Simulation summary

## KNa$_{3}$O$_{5}$Tc [C2/m]
HSE06 results
largest magnitude of the magnetisation integrated over one Tc-centred atomic sphere: 0.47 μB

## C$_{15}$H$_{22}$O [P2$_{1}$]
HSE06 results
calculated bandgap: 4.66 eV

## R$\bar{3}$m RbErS$_{2}$(0001)/Pnma SrZnO$_{2}$(001)
r2SCAN+rVV10 results
work of separation W$_{sep}$: 0.333 J m-2
shortest nearest-neighbour distance across the interface: 2.90 Å
interfacial dipole energy: -1.55 eV

## Hf$_{4}$N$_{3}$Sb [P6$_{3}$/mmc]
r2SCAN results
rms electron velocity at the Fermi level: 5.21 10⁵ m/s
plasma energy along the a direction: 4.39 eV
Drude plasma frequency for E ∥ b: 4.39 eV
ω$_{p}$,c: 3.31 eV